DFT results

crystal	symmetry	theory	result
SrSiN2	P21/c	r2SCAN+rVV10	volume of the conventional unit cell (16 atoms) 218.1 Å³; volume per atom 13.63 Å³
Na4H2O2BrCl	Pm	r²SCAN	volume of the conventional unit cell 158.6 Å³; number of formula units Z 1; volume per atom 15.86 Å³
Dy4VGe3	I4/mcm	GGA-PBE	volume of the conventional unit cell (Z = 4) 696.3 Å³
SrPbSb2O4Cl2	Amm2	HSE	volume of the conventional unit cell (Z = 2) 380.7 Å³